Computed values

| formula | space group | theory | result |
|---|---|---|---|
| Rh₂FeSi | Cmcm, no. 63 | r²SCAN | unit cell volume 211.7 Å³; number of atoms in the cell 16; volume per atom 13.23 Å³ |
| Zr₄AgC₂ | P6₃/mmc, no. 194 | r²SCAN | volume of the unit cell (Z = 2) 243.9 Å³ |
| MgZnSe₂ | P3m1, no. 156 | PET-OMAD-S (machine-learned potential) | unit cell volume 96.98 Å³; number of formula units Z 1 |
| MgCuAl₂ | Cmcm, no. 63 | PBEsol | unit cell volume (Z = 4) 258.7 Å³ |
| PrYO₂ | R-3m, no. 166 | HSE06 | unit-cell volume (hexagonal axes, 12 atoms) 239.0 Å³; volume per atom 19.91 Å³ |
| Na₂Li₂SSe | R3m, no. 160 | LDA | unit cell volume (hexagonal axes) 360.9 Å³; number of formula units Z 3; volume per atom 20.05 Å³ |
| B2 rhodium aluminide | - | PET-MAD-S 1.6 (machine-learned potential) | volume of the unit cell (Z = 1) 26.48 Å³ |
| LiTl₂InF₆ | Fm-3m, no. 225 | PBE0 | cell volume (40 atoms) 612.4 Å³ |
| KRb₃BeP₂ | R3m, no. 160 | PET-OMat-S (machine-learned potential) | cell volume V (hexagonal axes, 21 atoms) 754.3 Å³; volume per atom 35.92 Å³ |
| Cs4Pb2Cl4I3Br | Amm2 | BEEF-vdW | unit cell volume 1309 Å³; number of formula units Z 2 |
| Ga₂Al₂P₃As | Pm, no. 6 | PBE+D3(BJ) | volume of the conventional unit cell 168.6 Å³; number of formula units Z 1 |
| Zr6ScGa2O3 | C2/m | PBEsol | unit-cell volume (Z = 2) 389.7 Å³ |
| Ca₃Pd₆Sn₅ | Pmmn, no. 59 | r²SCAN | unit-cell volume (28 atoms) 586.9 Å³ |
| Sr2RuCuZn6 | C2/m | PET-OMat-S (machine-learned potential) | volume of the unit cell (20 atoms) 426.2 Å³; volume per atom 21.31 Å³ |
| Fe₆PdPt | P4/mmm, no. 123 | PBEsol | unit-cell volume (Z = 1) 99.06 Å³ |
| β-cristobalite SiO2 | I-42d | r²SCAN | unit cell volume 180.2 Å³; number of formula units Z 4 |